We ran r2SCAN on PbRe2O6 (R-3m) and found that its B_0 is 120 GPa.
We ran r2SCAN on La3Ni7Al2 (R-3m) and found that its B_0 is 109 GPa.